With HSE12s, we obtain for YbNi2Si2 [No. 139] a cell volume V (10 atoms) of 150.9 Å³.